Formula  Symmetry  Case  Theory  Remark  Result
Ga2AlP3  I-4m2  +3% biaxial strain in the (001) plane, other dimensions held  hybrid DFT (HSE06)  -  theoretical smallest direct gap 2.318 eV
sodium in contact with InGaP2(110)  -  -  r2SCAN with HSE06 band edges  this method failed a lab check: a barrier's change between two contacts on one III–V crystal; this method failed a lab check: a barrier's change between two nitrides or other such compounds on Si or Ge  electron barrier 0.553 eV; hole barrier 1.18 eV